Ir3Te4Se2 (space group C2/m)
functional: r2SCAN
first-neighbor distance r(Ir–Se): 2.48 Å
first-neighbor distance r(Ir–Te): 2.61 Å

tetragonal Mo<sub>2</sub>CoPt<sub>2</sub>CuAl<sub>2</sub> (space group #115)
functional: MACE-MPA-0 (machine-learned potential)
E<sub>form</sub>: -0.19 eV atom⁻¹

rhombohedral La<sub>2</sub>Mn<sub>2</sub>Co<sub>15</sub> (space group #166)
functional: r2SCAN
La 5d partial density of states at the Fermi level per eV per La atom: 0.38
La 4f partial density of states at the Fermi level per eV per La atom: 0.060
Mn 3d partial density of states at the Fermi level per eV per Mn atom: 0.25
Co 3d partial density of states at the Fermi level per eV per Co atom: 0.54

orthorhombic CuGaTeSe (space group #24)
functional: r2SCAN + spin-orbit coupling
remark: The undoped crystal's own electrons and holes change the coefficient by 10 μV/K or more up to 10¹⁸ per cm³ at 600 K and up to 10¹⁹ at 900 K, and the second set's often at heavier doping and lower temperature too. Those values, of which some even have their sign reversed, hang on the gap, and on giving electrons and holes the same relaxation time. r2SCAN usually makes a gap too narrow. HSE06 gives these bands a gap of 1.09 eV
thermoelectric power of the undoped crystal parallel to the a axis at 300 K: -575 uV/K
thermoelectric power of the undoped crystal parallel to the a axis at 600 K: -286 uV/K
thermoelectric power of the undoped crystal parallel to the a axis at 900 K: -196 uV/K
Seebeck coefficient S<sub>b</sub> of the undoped material at 300 K: -584 uV/K
Seebeck coefficient S<sub>b</sub> of the undoped material at 600 K: -283 uV/K
Seebeck coefficient S<sub>b</sub> of the undoped material at 900 K: -195 uV/K

β-NdIr<sub>2</sub>Si<sub>2</sub>
functional: r2SCAN
E<sub>form</sub>: -1.12 eV atom⁻¹

cubic Cs<sub>6</sub>VCl<sub>8</sub> (space group #225)
functional: r2SCAN+U+rVV10
magnetic moment on the vanadium atom: 2.56 μB

hexagonal LaNiP (space group #194)
functional: r2SCAN
bare conduction-electron plasma energy E<sub>p</sub>: 2.36 eV
smallest principal value of unscreened ħω_p: 1.29 eV
energy of the lowest plasmon mode: 14.50 eV
solar absorptance of an opaque sample: 55 %
visible light transmission (VLT) through a 10 nm film: 33 %
hyperbolic window width: 0.12 eV

monoclinic Ca<sub>2</sub>Pd<sub>2</sub>Sn (space group #15)
functional: r2SCAN
volumetric mass density: 5.98 g cm⁻³
E<sub>compound</sub> − E<sub>competing</sub> phases: -9 meV atom⁻¹
cohesive energy per atom: 3.94 eV atom⁻¹
total density of states (TDOS) at E<sub>F</sub>: 0.63 per eV per atom

cuprite Cu<sub>2</sub>O(110) grown on tetragonal SnF<sub>4</sub>(001)
functional: r2SCAN+rVV10
minimum atom–atom distance between film and substrate: 1.88 Å
interface dipole Δ: -2.67 eV

orthorhombic PdPt<sub>3</sub>In (space group #62)
functional: r2SCAN
cell volume per atom: 15.9 Å³/atom

rhombohedral Sc<sub>4</sub>Cu<sub>2</sub>AuAl (space group #166)
functional: r2SCAN
absolute value of eQV_zz/h at the aluminum nucleus: 2.42 MHz
highest NQR transition frequency for Al: 0.726 MHz

monoclinic LiTbW<sub>2</sub>O<sub>8</sub> (space group #13)
functional: r2SCAN
energy offset between the first and second valence bands: 0.00 eV

tetragonal FeAl<sub>5</sub> (space group #140), neutral iron monovacancy, Fe-rich
functional: r2SCAN
E<sub>f</sub>: 1.82 eV

tetragonal WPd<sub>6</sub>Zn (space group #123)
functional: r2SCAN
small-sphere absorption in water over the 400–700 nm range: 8.6 μm²/μm³
small-sphere absorption in water over the 700–1350 nm range: 2.8 μm²/μm³

tetragonal BaLa<sub>2</sub>MnSe<sub>5</sub> (space group #140)
functional: r2SCAN+rVV10
E<sub>form</sub>: -2.06 eV atom⁻¹

triclinic FeP<sub>3</sub> (space group #2)
functional: HSE06
computed band gap: 1.85 eV

tetragonal Bi<sub>3</sub>O<sub>2</sub>S<sub>3</sub> (space group #139), electrons in the conduction band
functional: HSE06 + spin-orbit coupling
thermopower S with 1e+18 carriers/cm³ at 600 K: -272 uV/K
thermopower S with 1e+19 carriers/cm³ at 600 K: -280 uV/K
thermopower S with 1e+20 carriers/cm³ at 600 K: -110 uV/K

La5ZnTe4 (space group I4/m)
functional: r2SCAN+rVV10
bulk elastic modulus: 57 GPa

Mg2SeS (space group P3m1), Gd on Mg's site, site 1a at 0 0 0
functional: r2SCAN with HSE06 band edges
remark: further charges may be stable
emission bandwidth at 300 K for hole capture by a center of charge 0: 0.37 eV

monoclinic C<sub>14</sub>H<sub>10</sub>Li<sub>2</sub>O<sub>6</sub> (space group #14)
functional: r2SCAN+rVV10
Li-site V<sub>zz</sub>: 0.168 ×10²¹ V/m²
EFG asymmetry parameter η at the Li site: 0.76
absolute value of eQV_zz/h at the lithium nucleus: 0.162 MHz
highest NQR transition frequency for Li: 0.089 MHz

orthorhombic Sc<sub>5</sub>CoAu<sub>2</sub> (space group #55)
functional: r2SCAN
number of electrons in occupied 3d states per Sc atom: 1.9
occupied Sc 3d band center relative to the Fermi level: -1.61 eV
number of electrons in occupied 3d states per Co atom: 8.0
occupied Co 3d band center relative to the Fermi level: -1.75 eV
number of electrons in occupied 5d states per Au atom: 9.5
occupied Au 5d band center relative to the Fermi level: -5.26 eV

hexagonal Al<sub>3</sub>NP<sub>2</sub> (space group #186), at 2.5 GPa
functional: r2SCAN
lowest zone-centre optic mode frequency (negative when imaginary): 62.64 cm⁻¹

PdNbO4 (space group P21/c), no spin
functional: r2SCAN
E<sub>form</sub>: -1.86 eV atom⁻¹

rhombohedral MgZn<sub>4</sub>InGaO<sub>8</sub> (space group #160)
functional: r2SCAN
cell volume per atom: 11.8 Å³/atom